{"formula": "LiBaMnBi3", "sg": "P4/nmm", "xc": "r2SCAN+rVV10", "volume of the conventional unit cell (12 atoms) [Å³]": 355.7, "volume per atom [Å³]": 29.64}
{"formula": "Mo₄MgGeC₂", "sg": "P-6m2", "xc": "PET-MAD-S 1.6 (machine-learned potential)", "cell volume V (8 atoms) [Å³]": 111.1}
{"formula": "MgCd₂ZnTe₄", "sg": "I-4", "xc": "r2SCAN+rVV10", "unit-cell volume [Å³]": 520.6, "number of atoms in the cell": 16}
{"formula": "Zn₂SeS", "sg": "P-4m2", "xc": "revPBE", "volume of the conventional unit cell [Å³]": 89.32, "number of formula units Z": 1, "volume per atom [Å³]": 22.33}
{"formula": "SnPb₄Se₅S", "sg": "C2/m", "xc": "r2SCAN", "volume of the conventional unit cell [Å³]": 640.2, "number of atoms in the cell": 22, "volume per atom [Å³]": 29.10}
{"formula": "Yb2Pd6Si", "sg": "R-3m", "xc": "LDA", "conventional cell volume (hexagonal axes, Z = 3) [Å³]": 443.9}
{"formula": "Pd₂NCl", "sg": "P4₂", "xc": "PBE", "unit-cell volume (Z = 4) [Å³]": 317.6}
{"formula": "TiAl2Si", "sg": "Cmcm", "xc": "SCAN+rVV10", "volume of the conventional unit cell [Å³]": 243.5, "number of atoms in the cell": 16, "volume per atom [Å³]": 15.22}
{"formula": "Ir₂CoAl₃", "sg": "P4/mmm", "xc": "HISS", "volume of the unit cell (6 atoms) [Å³]": 76.38}
{"formula": "Heusler YPd₂Sn", "xc": "r2SCAN", "cell volume V [Å³]": 308.3, "number of formula units Z": 4, "volume per atom [Å³]": 19.27}
{"formula": "Hf₂N₂S", "sg": "P6₃/mmc", "xc": "SevenNet-l3i5 (machine-learned potential)", "unit cell volume [Å³]": 143.2, "number of formula units Z": 2}
{"formula": "Ir3Ni3Cd2", "sg": "Pmmm", "xc": "MACE-MPA-0 (machine-learned potential)", "unit-cell volume (Z = 1) [Å³]": 115.0, "volume per atom [Å³]": 14.38}
{"formula": "CuAu-ordered InGaSb₂", "xc": "PBEsol+D3(BJ)", "volume of the unit cell [Å³]": 121.2, "number of formula units Z": 1}
{"formula": "NbMo₃", "sg": "P4/mmm", "xc": "r2SCAN", "volume of the unit cell [Å³]": 65.13, "number of atoms in the cell": 4}
{"formula": "Sc3GaN4", "sg": "R-3m", "xc": "PBEsol", "volume of the conventional unit cell (hexagonal axes) [Å³]": 256.8, "number of atoms in the cell": 24}
{"formula": "Cu2AlGeTe4", "sg": "I-42m", "xc": "r2SCAN+rVV10", "volume of the unit cell (16 atoms) [Å³]": 445.6, "volume per atom [Å³]": 27.85}
{"formula": "Mo12PtSi3", "sg": "Pmmm", "xc": "r2SCAN", "unit cell volume [Å³]": 237.1, "number of formula units Z": 1}
{"formula": "ordered Ta₀.₅Nb₀.₅Sb", "sg": "Imm2", "xc": "PBEsol", "cell volume V [Å³]": 165.5, "number of atoms in the cell": 8, "volume per atom [Å³]": 20.69}
{"formula": "Hf₅Sn₂N₄", "sg": "P-3m1", "xc": "r2SCAN", "volume of the conventional unit cell [Å³]": 160.8, "number of formula units Z": 1}
{"formula": "rutile FeF₂", "sg": "P4₂/mnm", "xc": "PBE", "volume of the conventional unit cell (6 atoms) [Å³]": 74.77, "volume per atom [Å³]": 12.46}
{"formula": "RuPtCuAl₃", "sg": "I4/mmm", "xc": "HISS", "cell volume V [Å³]": 317.6, "number of formula units Z": 4}
{"formula": "ZrNbZn₆", "sg": "P4/mmm", "xc": "r2SCAN", "volume of the conventional unit cell (Z = 1) [Å³]": 124.9, "volume per atom [Å³]": 15.61}
{"formula": "NbSiSb", "sg": "P4/nmm", "xc": "PET-MAD-S 1.6 (machine-learned potential)", "cell volume (6 atoms) [Å³]": 109.8}
{"formula": "MnZn₃", "sg": "Pm-3m", "xc": "PBEsol", "remark": "not the ground state", "volume of the unit cell (Z = 1) [Å³]": 51.86}
{"formula": "La₄Ga₂Al₄SnGe", "sg": "Imm2", "xc": "HISS", "unit cell volume [Å³]": 592.4, "number of atoms in the cell": 24, "volume per atom [Å³]": 24.68}
{"formula": "Ta₃Nb₃C₂P₄", "sg": "P-3m1", "xc": "r2SCAN", "cell volume [Å³]": 174.7, "number of formula units Z": 1, "volume per atom [Å³]": 14.56}
{"formula": "SnI2", "sg": "C2/m", "xc": "rVV10", "volume of the unit cell (Z = 6) [Å³]": 707.9}
{"formula": "MgNiO₃", "sg": "P6₃/mmc", "xc": "r2SCAN+U", "cell volume V [Å³]": 100.3, "number of formula units Z": 2, "volume per atom [Å³]": 10.03}
{"formula": "NaCdNpBr₆", "sg": "P-31c", "xc": "r2SCAN+U", "cell volume V [Å³]": 594.5, "number of atoms in the cell": 18}
{"formula": "ZrSi2N4", "sg": "R3m", "xc": "PBEsol", "unit cell volume (hexagonal axes, Z = 6) [Å³]": 432.9}
{"formula": "NbWSnS₆", "sg": "Cm", "xc": "r2SCAN+D3(BJ)-ATM", "volume of the conventional unit cell [Å³]": 366.2, "number of atoms in the cell": 18}
{"formula": "Sc3Ga4Si2", "sg": "P-62m", "xc": "HSE06", "volume of the unit cell [Å³]": 156.5, "number of formula units Z": 1, "volume per atom [Å³]": 17.39}